Simulation summary

We ran r²SCAN on Li2ZnSi [P63/mmc] and found that its electronic DOS at the Fermi energy is 0.090 per eV per atom.

We ran LDA on Cd4Hg2S3Te2Se [Cm] (remark: doubtful: it includes the strain energy of another functional's geometry) and found that its alloy formation enthalpy from the Cm parent compounds Cd4Hg2S3Te3 and Cd4Hg2S3Se3 is 8.509 meV/atom.

When HfSTe [#166] is calculated with rMS-RPBEl (remark: doubtful: it includes the strain energy of another functional's geometry), the formation energy from the elements is -1.16 eV atom⁻¹.

We ran r²SCAN on the (20-1) facet of FeNi [#12] (outermost layer Fe, subsurface Ni) and found that its workfunction is 4.10 eV.

When Sc3Co4Cu [#229] is calculated with a learned potential, quasi-harmonic to first order, on a structure that the potential relaxed and DFT didn't, the mean linear thermal expansivity at 300 K calculated with a machine-learned force field (MLFF) is 12.7 ppm/°C, the mean α_L (ML potential, 300–1000 K) is 13.3 ppm/°C, the average Grüneisen parameter at 300 K from a machine-learning potential is 1.66, the (∂P/∂T)_V at 300 K from a machine-learned interatomic potential is 4.56 MPa/K, the linear thermal expansion coefficient along the a axis at 300 K from a machine-learning potential is 12.7 ppm/°C and the α_b (300 K, MLIP) is 12.7 ppm/°C.

When K6TlF12 [R-3] is calculated with HSE06, the calculated smallest direct band-gap energy E_g,dir is 3.15 eV and the calculated energy gap including spin-orbit interaction is 3.10 eV.

When Sr4Pd3Ag [#25] is calculated with r²SCAN (remark: metallic, and in good metals electrons carry most of the heat), the Pugh's ratio B/G is 2.06, the longitudinal wave velocity is 3.38 km s⁻¹, the transverse elastic wave velocity v_t is 1.83 km s⁻¹, the average speed of sound is 2.05 km s⁻¹, the θ_Debye is 200 K and the minimum phonon thermal conductivity is 0.42 W/m-K.

We ran r2SCAN+rVV10 on the K(110) [Im-3m]/BaWO4(112) [I41/a] interface and found that its shortest nearest-neighbour distance across the interface is 2.60 Å and its interface dipole Δ is 0.00564 eV.